Computed values

Compound, Symmetry, Functional, Highest polar LO phonon frequency [1/cm]
La₈O₈Te₃Se, #123, r2SCAN, 529